{"formula": "zinc-blende ZnSe", "sg": "F-43m", "xc": "DFT-PBEsol", "isotropically averaged linear thermal expansion coefficient (TEC) at room temperature [ppm/°C]": 7.408, "average Grüneisen parameter at room temperature": 0.831, "isobaric heat capacity at room temperature [J/(mol K)]": 47.54, "S(298.15 K) [J/(mol K)]": 72.32, "experimental value": "linear thermal expansion coefficient 7.8 10⁻⁶/K (sphalerite), Grüneisen parameter 0.75 (high-temperature value, thermal expansion), heat capacity 49 J/(mol K) (300 K), standard entropy 72.12 J/(mol K) (298 K, from fit to measured heat capacities, calorimetry)"}